Computed values

We ran r²SCAN on orthorhombic LaCuZn<sub>2</sub> (Cmcm, No. 63) and found that its 44 component of the elastic stiffness tensor in Voigt notation is 18.8 GPa, its 55 component of the elastic stiffness tensor in Voigt notation is 52.4 GPa and its 66 component of the elastic stiffness tensor in Voigt notation is 21.9 GPa.

We ran r2SCAN+D3(BJ) on C10H4O2Se4 (P-1) (remark: doubtful: the cell isn't fully relaxed) and found that its enthalpy of formation is -0.1 eV per atom.

We ran r2SCAN+rVV10 on monoclinic Nb<sub>2</sub>WTe<sub>6</sub> (C2/m, No. 12) and found that its enthalpy of formation is -0.4 eV per atom.

When bismuth-site arsenic in rhombohedral BiNiF<sub>6</sub> (R-3, No. 148) (1 out of 4) is calculated with r²SCAN, the length of lattice vector a is 5.236 angstrom, the cell length c is 14.35 angstrom, the average bond length at the dopant site (6 nearest neighbors) is 1.749 angstrom and the atomic volume change ΔΩ/Ω<sub>0</sub> is -1.985 %.

When copper-site magnesium in orthorhombic CuHg<sub>2</sub>AlTe<sub>4</sub> (Pmn2<sub>1</sub>, No. 31) (in the growth limit that most favours this defect) is calculated with r2SCAN+rVV10 with HSE06 band edges, the formation energy with the Fermi level at midgap is 0.30 eV.

We ran r²SCAN on ZrTiAl4 (F-43m) and found that its 4d orbital population per Zr atom (occupied states) is 3.3, its centroid of the occupied Zr 4d PDOS (E<sub>F</sub> = 0) is -1.80 eV, its 3d orbital population per Ti atom (occupied states) is 2.9, its centroid of the occupied Ti 3d PDOS (E<sub>F</sub> = 0) is -1.29 eV, its 3p orbital population per Al atom (occupied states) is 2.3 and its centroid of the occupied Al 3p PDOS (E<sub>F</sub> = 0) is -3.88 eV.

When orthorhombic Fe<sub>2</sub>WO<sub>6</sub> (Pbcn, No. 60) (transition: Néel) is calculated with r2SCAN+U fit to orders, Monte Carlo, the antiferromagnetic ordering temperature T_N by total-energy mapping is 195 K.

We ran r²SCAN on tetragonal Y<sub>2</sub>Co<sub>5</sub>GaB<sub>2</sub> (P4/mbm, No. 127) and found that its DOS at E<sub>F</sub> is 0.29 per eV per atom.

We ran PBEsol+DMFT on hcp Co (P63/mmc) and found that its maximum PM-phase persistent d-shell moment is 0.643 Bohr magnetons, its largest instantaneous d-shell magnetic moment is 1.583 Bohr magnetons and its quasiparticle mass renormalization is 2.006.

When tetragonal Ni<sub>6</sub>CuAl (P4/mmm, No. 123) is calculated with r²SCAN, the magnetization M is 0.4 μB/atom.

Experiment gives Ce(CO3)F (P-62c) a refractive index of 1.717 (bastnaesite). When bastnäsite (Ce(CO<sub>3</sub>)F) is calculated with HSE, the ε<sub>∞</sub> is 3.09, the refractive index (RI) is 1.76, the optical anisotropy Δn is 0.100, the electronic zero-frequency reflectivity R(0) is 0.076 and the electronic contribution to the polarizability is 7.01 Å³ per formula unit.

We ran r²SCAN on Ca2RhPdN (P4/mmm) and found that its bulk modulus is 87 GPa.

We ran vdW-DF3-opt2 on monoclinic Ba<sub>4</sub>Hg<sub>2</sub>BiAsSb<sub>2</sub> (Pm, No. 6) (remark: doubtful: it includes the strain energy of another functional's geometry) and found that its enthalpy of formation is -0.8 eV per atom.

When monoclinic CsTaV<sub>2</sub>O<sub>8</sub> (P2<sub>1</sub>/m, No. 11) is calculated with r²SCAN, the 5p orbital population per Cs atom (occupied states) is 6.0, the band center ε_5p − E<sub>VBM</sub> of occupied Cs states is -5.66 eV, the 5d orbital population per Ta atom (occupied states) is 2.3, the band center ε_5d − E<sub>VBM</sub> of occupied Ta states is -3.59 eV, the 3d orbital population per V atom (occupied states) is 2.9 and the band center ε_3d − E<sub>VBM</sub> of occupied V states is -2.93 eV.

When the 119Sn Mössbauer spectrum of CuMn3Sn2S8 (R3m) is calculated with r²SCAN, the mean isomer shift δ with respect to CaSnO<sub>3</sub> or SnO<sub>2</sub> is 1.53 mm/s.

When tetragonal Cd<sub>5</sub>S<sub>3</sub>Te<sub>2</sub> (I-4m2, No. 119) (-2.25% strain along the [001] axis, no transverse cell relaxation) is calculated with r²SCAN (remark: without LO-TO splitting), the highest Γ-point phonon frequency is 278 cm⁻¹.

When a missing sodium atom in tetragonal NaS<sub>2</sub> (I-42d, No. 122) (8d site (0.27, 0.25, 0.12)) is calculated with HSE (remark: further charges may be stable), the transition level ε(0/−) measured from the VBM is 0.66 eV and the transition level ε(0/−) measured down from the CBM is 2.44 eV.

When the interface between Ag(001) and KCl(001) (rock salt structure) is calculated with r2SCAN+rVV10, the separation between the metal and substrate slabs is 3.04 angstrom.

When Rb2KCaCl5 (Immm) is calculated with r2SCAN+rVV10 shifted to the HSE06 gap, the refractive index at 589 nm for light polarized along a is 1.58, the refractive index along the b axis at 589 nm is 1.57 and the n (E ∥ c, λ = 589 nm) is 1.58.

When monoclinic BaSr<sub>2</sub>Al<sub>2</sub>Sb<sub>4</sub> (C2/m, No. 12) is calculated with r2SCAN+rVV10, the imaginary part of the dielectric constant due to interband transitions at 3 eV is 15 and the imaginary part of the dielectric constant due to interband transitions at 5 eV is 9.4.

We ran r²SCAN on GaTaO4 (Pna21) (at 600 K) and found that its size of cubic forces relative to harmonic forces in per cent for classical thermal motion is 19, its percentage contribution of four-phonon processes to the scattering of heat-carrying phonons is 10 and its off-diagonal contribution to lattice thermal conductivity in percent is 35.

When alpha-FeSi<sub>2</sub> (+1% [001] uniaxial strain) is calculated with PET-OMat-S (machine-learned potential), the wavenumber of the lowest-lying optical phonon at the Brillouin zone centre (negative if imaginary) is 212.2 cm⁻¹.

We ran r²SCAN on tetragonal Hf<sub>4</sub>SnSi (P4/mcc, No. 124) and found that its bulk modulus is 133 GPa.

We ran r²SCAN on tetragonal Ag<sub>2</sub>Cu<sub>2</sub>TiS<sub>4</sub> (I-42m, No. 121) and found that its m<sub>h</sub>* (ab plane) is 1.8 m₀ and its c-axis hole mass m<sub>h</sub>,c is 0.98 m₀.

We ran PBEsol+DMFT on the (001) surface of IrRh8 (I4/mmm) (5.7 Å film) and found that its maximum PM-phase persistent d-shell moment is 0.164 Bohr magnetons, its largest instantaneous d-shell magnetic moment is 1.321 Bohr magnetons and its quasiparticle mass renormalization is 1.253.

We ran r2SCAN+rVV10 on monoclinic Fr<sub>2</sub>HgPoS (P2<sub>1</sub>/m, No. 11) and found that its enthalpy of formation is -0.9 eV per atom.

When Ti3NbZn (C2/m) is calculated with r²SCAN, the average partial charge on titanium by Bader partitioning is 0.72 e, the average partial charge on niobium by Bader partitioning is -0.99 e and the average partial charge on zinc by Bader partitioning is -1.16 e.

When orthorhombic AuF<sub>2</sub> (Immm, No. 71) is calculated with r2SCAN+rVV10, the bulk modulus is 42 GPa.

When La2FeZnN (P4/mmm) is calculated with r²SCAN, the 3d orbital population per Zn atom (occupied states) is 9.9, the centroid of the occupied Zn 3d PDOS (E<sub>F</sub> = 0) is -7.29 eV, the 2p orbital population per N atom (occupied states) is 4.1 and the centroid of the occupied N 2p PDOS (E<sub>F</sub> = 0) is -4.29 eV.

When YZn<sub>12</sub> in contact with ZnO(10-10) is calculated with r2SCAN with HSE06 band edges (remark: this method failed its lab check), the Schottky barrier Φ<sub>n</sub> is -0.31 eV and the Schottky barrier Φ<sub>p</sub> is 2.81 eV.

When orthorhombic YRhAl<sub>3</sub> (Pnma, No. 62) is calculated with r²SCAN, the DOS at E<sub>F</sub> is 0.43 per eV per atom.

When hexagonal Mg<sub>2</sub>RhIn (P6<sub>3</sub>/mmc, No. 194) is calculated with r²SCAN (remark: metallic, and in good metals electrons carry most of the heat), the bulk-to-shear modulus ratio is 3.30, the v<sub>l</sub> is 4.52 km/s, the transverse wave speed c<sub>T</sub> is 2.10 km/s, the average sound speed v<sub>avg</sub> is 2.37 km/s, the Θ<sub>D</sub> is 263 K and the minimum lattice contribution to the thermal conductivity is 0.68 W/m-K.